Simulation summary

According to r2SCAN, NbAlB4 (Immm) has a mean Bader charge (Nb) of 1.32 e, a mean Bader charge (Al) of 2.31 e and a mean Bader charge (B) of -0.91 e.
At the r2SCAN level, Y5Ag (P4/mmm) shows a mean Bader charge (Ag) of -1.75 e.
At the r2SCAN level, Fe2TiIn (P4/mmm, tetragonal) shows a mean Bader charge (Fe) of -0.45 e, a mean Bader charge (Ti) of 1.21 e and a mean Bader charge (In) of -0.32 e.
According to r2SCAN, BaNiPu2S4 (Cmcm, orthorhombic) has a mean Bader charge (Ba) of 1.45 e, a mean Bader charge (Ni) of 0.27 e, a mean Bader charge (Pu) of 1.70 e and a mean Bader charge (S) of -1.28 e.
According to r2SCAN+rVV10, NaTl2ScCl6 (P2_1/c, monoclinic) has a mean Bader charge (Na) of 0.88 e, a mean Bader charge (Tl) of 0.78 e, a mean Bader charge (Sc) of 2.02 e and a mean Bader charge (Cl) of -0.74 e.
At the r2SCAN level, LaAg3Au (I4mm, tetragonal) shows a mean Bader charge (La) of 1.62 e, a mean Bader charge (Ag) of -0.22 e and a mean Bader charge (Au) of -0.96 e.
At the r2SCAN level, Cs3Ge9(NH3)2 (P21/c) shows a mean Bader charge (Cs) of 0.81 e, a mean Bader charge (Ge) of -0.25 e, a mean Bader charge (N) of -1.20 e and a mean Bader charge (H) of 0.37 e.
According to r2SCAN+rVV10, C18H28N2O2 (P-1) has a mean Bader charge (C) of 0.17 e, a mean Bader charge (H) of 0.05 e, a mean Bader charge (O) of -1.21 e and a mean Bader charge (N) of -1.10 e.
At the r2SCAN+rVV10 level, Ca3CdBr8 (R-3m, rhombohedral) shows a mean Bader charge (Ca) of 1.55 e, a mean Bader charge (Cd) of 1.09 e and a mean Bader charge (Br) of -0.72 e.
At the r2SCAN+rVV10 level, C16H17NO3S2 (P-1, triclinic) shows a mean Bader charge (C) of 0.23 e, a mean Bader charge (H) of 0.06 e, a mean Bader charge (O) of -1.19 e, a mean Bader charge (N) of -1.25 e and a mean Bader charge (S) of 0.05 e.
At the r2SCAN+rVV10 level, La6Mg2ON (Fm-3m) shows a mean Bader charge (La) of 0.83 e, a mean Bader charge (Mg) of -0.80 e, a mean Bader charge (O) of -1.48 e and a mean Bader charge (N) of -1.87 e.
According to r2SCAN, Ta2RhGa3 (P6_3/mmc, hexagonal) has a mean Bader charge (Ta) of 0.78 e, a mean Bader charge (Rh) of -1.23 e and a mean Bader charge (Ga) of -0.11 e.